Computed values

Calculations on Ti2MoIr in Fm-3m with r2SCAN yield a λ at the reflectance dip of 460 nm and a reflectance at the dip minimum of 57 %.
With r²SCAN shifted to the HSE06 gap, we obtain for Lu1 O6 Sb1 Sn1 in No. 149 a long-wavelength refractive index of 1.89, an ε_inf of 3.58, a refractive index at a wavelength of 589 nm of 1.92, an optical anisotropy Δn in the long-wavelength limit of 0.057, a Δn at 589 nm of 0.058 and an Abbe number of 46.